Ba2ScO3F (space group I4mm, No. 107), S substituting for F by r2SCAN with HSE06 band edges => (+1/−1) charge transition level above the VBM 1.29 eV, (+1/−1) charge transition level below the CBM 3.75 eV
amorphous InGaZnO4, B on Ga's site, mean over sites by r²SCAN (remark: the same calculation in HSE06 failed its lab check; a learned potential made the glass) => (+1/0) charge transition level above the VBM -0.13 eV